We ran r2SCAN on LuYSrH8 (space group #25) (periodic 2/2 multilayer) and found that its formation energy from the elements is -0.49 eV/atom.
We ran PBEsol on SnGe3SSe3 (space group #8) and found that its cell volume per atom is 22.4 Å³ per atom.
When Fr4CdAs2 (space group R-3m) is calculated with r2SCAN+rVV10, the effective mass of electrons is 0.23 mₑ.
We ran HSE06 on Pa2ICl8 (space group C2/m) and found that its calculated minimum vertical gap between the valence and conduction bands is 0.86 eV.
When ZnAg3V2 (space group #123) is calculated with PET-OMAD-S (machine-learned potential) (remark: not the ground state), the formation energy from the elements is 0.26 eV/atom.
When H at an interstitial site (H_i) in GaZn2PN4 (space group #82) (under the most favorable growth conditions for the defect) is calculated with r2SCAN with HSE06 band edges, the E_f(q = +1, E_F = E_VBM) is -0.26 eV and the E_f(q = -1, E_F = E_VBM) is 5.79 eV.
We ran r2SCAN on LaTiO2N (space group Imma) and found that its per-atom electron population of the occupied O(2p) states is 4.9, its oxygen 2p band centre (filled states only, valence band top at zero) is -3.96 eV, its per-atom electron population of the occupied N(2p) states is 4.1 and its nitrogen 2p band centre (filled states only, valence band top at zero) is -1.53 eV.
Experimentally, Ta2Cd2O7 (Fd-3m) has a band gap of 3.35 eV. We ran an optimally tuned hybrid with spin-orbit coupling on pyrochlore Ta2Cd2O7 and found that its calculated band-gap energy is 3.96 eV.
When HfAg2Rb2Te4 (space group #12) (biaxial ε_∥ = +1%, (001) plane) is calculated with HSE06, the calculated min. direct gap is 0.534 eV.
When C2H6BiN9OS (space group #2) is calculated with HSE06, the calculated band-gap energy is 3.72 eV.
We ran r2SCAN on CaNbRu (space group P4/nmm) and found that its magnetic moment per atom is 0.13 μB/atom.
We ran HSE06 on Pa2SrO6 (space group #71) and found that its calculated band-gap energy is 4.49 eV.